1. film of tetragonal InGaP₂ (100) [zincblende (110)] on tetragonal AlInP₂ (112) [zincblende (110)], lattice match 4: r2SCAN+rVV10 with dielectric-dependent hybrid r2SCAN band edges (remark: not checked against measurements) valence band discontinuity ΔE_v (positive if higher in InGaP₂) 0.33 eV, conduction band discontinuity ΔE_c (positive if higher in InGaP₂) -0.15 eV
2. Ag2HgSiSe4 [Pmn21]: LDA (remark: doubtful: it includes the strain energy of another functional's geometry) enthalpy of formation -0.21 eV atom⁻¹
3. orthorhombic AlMgLa₂Te₅ [Cmc2₁]: r2SCAN+rVV10 Fermi-level density of states g(E_F) in the presence of SOC 0.25 per eV per atom
4. Hf4GaGeC2 [P-6m2]: PBEsol atomic volume 15.7 A^3/atom
5. tetragonal CuAg₂GeS₄ [I-4], (101) surface, S-terminated, with Cu beneath and, on the other side, Ag-terminated, with S beneath: r²SCAN average surface formation energy 0.41 J/m^2, mean direction-averaged surface stress (tensile positive) -0.1 N/m
6. tetragonal Rh₂CoFe₅ [I4/mmm]: PBEsol magnetic moment per atom 2.21 μ_B/atom
7. orthorhombic PbB₄O₇ [Pmn2₁], Bᵢ: r2SCAN with HSE06 band edges (remark: further charges may be stable) N_unpaired (q = +3) 0.00, N_unpaired (q = +2) 1, N_unpaired (q = +1) 0.00
8. ML WSSe (Se side down) on a graphite electrode: r2SCAN+rVV10 W_ad (unrelaxed) 0.329 J/m^2, monolayer–substrate separation 3.591 angstrom, WF of the contact 4.294 eV, vacuum level shift on adding the 2D layer 0.903 eV